Simulation summary

ZrSiO<sub>4</sub> (I4<sub>1</sub>/amd)
functional: PBE0
net spin moment: 0.00 Bohr magnetons per atom

Eu<sub>2</sub>HFCl<sub>2</sub> (P2<sub>1</sub>/m), 2:2 superlattice
functional: SevenNet-0 (machine-learned potential)
ΔE<sub>f</sub>: -2.36 eV/atom

Ta<sub>2</sub>W<sub>5</sub>Mo (Pbam)
functional: r2SCAN
occupation n_5d per Ta atom: 4.0
DOS-weighted average of E − E<sub>F</sub> over occupied Ta 5d states: -2.49 eV
occupation n_5d per W atom: 4.9
DOS-weighted average of E − E<sub>F</sub> over occupied W 5d states: -2.62 eV
occupation n_4d per Mo atom: 5.3
DOS-weighted average of E − E<sub>F</sub> over occupied Mo 4d states: -2.46 eV

a-Hf<sub>0.8</sub>La<sub>0.2</sub>O<sub>1.38</sub>N<sub>0.35</sub> gate dielectric on GaN
functional: r2SCAN with hybrid band edges
remark: a learned potential made the glass
valence-edge offset (barrier for holes): 0.0220 eV

SrTiO<sub>3</sub> (P4mm), antisite titanium on the strontium sublattice (Ti<sub>Sr</sub>)
functional: DD-RSH-CAM
remark: further charges may be stable; By its imaginary polar vibration the perfect crystal would distort at 0 K, and these numbers are for the undistorted form
charge-state transition level (+2/+1) referenced to the VBM: 2.55 eV

orthorhombic Sc<sub>2</sub>Mo<sub>3</sub>O<sub>12</sub>, valence-band holes
functional: HSE06
remark: The holes are so heavy that they may hop rather than move in bands, which the calculation assumes
maximum PF/τ at 300 K: 6.0 ×10¹⁰ W/(m K² s)

Pnma CuSbS<sub>2</sub>(100) on top of Pnma Ba<sub>3</sub>GeO(010)
functional: r2SCAN+rVV10
work of separation W<sub>sep</sub>: 1.36 J/m2
shortest nearest-neighbour distance across the interface: 2.03 Å

Ca<sub>3</sub>Au<sub>2</sub>Sb<sub>2</sub> (C2/m)
functional: r2SCAN+rVV10
G: 27.3 GPa
E: 70.2 GPa
Poisson's ratio (μ): 0.28
theoretical density: 6.86 g cm⁻³
bulk modulus B: 52.5 GPa
A<sub>U</sub>: 0.33

orthorhombic perovskite PrGaO<sub>3</sub>, for T = 600 K
functional: r2SCAN
median mean free path of heat carriers: 17 nm
median velocity of the phonons responsible for heat conduction: 3.0 km s⁻¹
median τ of heat-carrying phonons: 5.4 ps

a-B<sub>19.8</sub>Si<sub>19.1</sub>O<sub>47.7</sub>N<sub>13.4</sub>
functional: r2SCAN
remark: a learned potential made the glass
low-frequency dielectric constant: 4.177

Mg3CdTe4 (P-43m), Cd vacancy
functional: r2SCAN+rVV10 with HSE06 band edges
ZPL position for electron capture by a center of charge -1: 1.33 eV
Franck–Condon shift for electron capture at charge -1: 0.29 eV
average phonon energy for electron capture in charge state -1: 26 meV
lower limit on the Huang–Rhys factor for electron capture by a center of charge -1: 11.5
classical activation energy for non-radiative electron capture by a centre of charge -1: 0.91 eV
luminescence peak if a centre of charge -1 captures an electron radiatively: 1.04 eV

La<sub>3</sub>Ir<sub>2</sub>Ge<sub>3</sub> (Cmcm)
functional: r2SCAN
unscreened Drude ħω_p: 2.48 eV
lowest principal unscreened plasma frequency: 1.74 eV
lowest-energy plasmon: 14.49 eV
solar energy absorption of an opaque layer: 48 %
T<sub>vis</sub> of a 10 nm film: 28 %
width of the hyperbolic frequency range: 0.00 eV